SrPtSbO6 in P312, #149 (at 600 K) was studied in r2SCAN meta-GGA, where its v_median of heat carriers along the axis of largest κ equals 1.9 km/s and its median lifetime of heat-carrying phonons along the direction of highest thermal conductivity equals 5.4 ps.